Simulation summary

PBEsol+DMFT run on rhombohedral Rh1 Ta2 V3 in R-3m, #166 finished: electronic specific-heat coefficient γ = 19.242 mJ/(mol K²)